Simulation summary

## Pb3As4 [P-43m]
r²SCAN results
conventional cell volume (7 atoms): 212.9 Å³

## CsAgC2 [P42/mmc]
PET-MAD-S 1.6 (machine-learned potential) results
conventional cell volume: 243.9 Å³
number of formula units Z: 2

## MoCo4Al3 [No. 123]
GGA-PBEsol results
conventional cell volume: 95.04 Å³
number of formula units Z: 1

## BaLi2SnSe4 [I-42m]
GGA-PBE results
conventional cell volume (Z = 2): 446.0 Å³

## ilmenite-type lithium metaarsenate
r²SCAN results
conventional cell volume (hexagonal axes, 30 atoms): 284.7 Å³

## Mg2Cd3Te5 [No. 119]
GGA-PBEsol results
conventional cell volume: 676.7 Å³
number of formula units Z: 2

## Be4TeSe3 [No. 215]
GGA-PBEsol results
conventional cell volume: 145.8 Å³
number of formula units Z: 1

## wilkmanite (Ni3Se4) [C2/m]
r²SCAN results
conventional cell volume (Z = 2): 232.7 Å³

## LaYCu2Si2 [No. 164]
r2SCAN+D3(BJ)-ATM results
conventional cell volume (Z = 1): 118.3 Å³
volume per atom: 19.71 Å³

## CaTi2F10 [No. 5]
r²SCAN results
conventional cell volume: 409.0 Å³
number of formula units Z: 2

## silica [No. 9]
HSE results
conventional cell volume (Z = 8): 375.8 Å³

## BaGe2As2 [No. 105]
SOGGA11 results
conventional cell volume: 532.8 Å³
number of formula units Z: 4
volume per atom: 26.64 Å³

## low-temperature orthorhombic sodium cyanide [No. 59]
PET-MAD-S 1.6 (machine-learned potential) results
conventional cell volume (Z = 2): 94.00 Å³

## Eu3Pt7B2 [No. 166]
GGA-PBE results
conventional cell volume (hexagonal axes, Z = 3): 622.8 Å³

## K2TaNbO6 [No. 123]
AM05 results
conventional cell volume: 127.6 Å³
number of formula units Z: 1

## Mg4Pd2Ag [No. 166]
r²SCAN results
conventional cell volume (hexagonal axes, Z = 3): 382.6 Å³

## W3Se3S2Te [Cm]
MACE-MPA-0+D3(BJ) (machine-learned potential) results
conventional cell volume: 360.8 Å³
number of atoms in the cell: 18
volume per atom: 20.04 Å³

## V8CrW3 [No. 12]
HSE results
conventional cell volume (24 atoms): 326.4 Å³

## NaAgMoO4 [No. 24]
r²SCAN results
conventional cell volume (Z = 4): 472.6 Å³

## Nb3Se2 [I4/mmm]
vdW-DF3-opt2 results
conventional cell volume: 193.5 Å³
number of formula units Z: 2

## Ti3SbO2 [No. 164]
GGA-PBEsol results
conventional cell volume (6 atoms): 75.54 Å³

## ordered InP0.5As0.25Sb0.25 [No. 160]
GFN1-xTB (tight binding) results
conventional cell volume (hexagonal axes, 24 atoms): 687.4 Å³

## SrGe2 [R-3m]
r²SCAN results
conventional cell volume (hexagonal axes): 467.6 Å³
number of formula units Z: 6

## CrFeNi4O8 [No. 12]
PBE+U results
conventional cell volume (28 atoms): 295.7 Å³